Simulation summary

MoPo3O9 (space group R-3); r²SCAN+rVV10; lowest optical phonon frequency at Γ 46 cm-1; wavenumber of the highest vibrational mode at the Brillouin zone center with TO–LO splitting 862 cm-1; minimum eigenvalue of the static dielectric tensor 24.19
VNb₂CN₂ (space group #187); PBE; near-Fermi-level density of states (DOS, window half-width ≈ 0.2 eV) 0.432 states/eV per atom
sapphire (aluminum(III) oxide); AFQMC on the volume (against r²SCAN); volume correction ΔV/V from AFQMC 0.9 %
ordered GeSe₀.₅S₀.₅ (space group #26); rev-vdW-DF2; heat of formation -0.27 eV per atom